{"formula": "tetragonal ordered Ga0.875Al0.125P", "sg": "P-4m2, #115", "case": "under biaxial strain of +2.4% in the (001) plane, other dimensions fixed", "xc": "MACE-MPA-0 (machine-learned potential)", "total energy per atom referenced to zero strain [meV per atom]": 13.39, "direction-averaged in-plane stress σip (positive for tension) [GPa]": 4.109}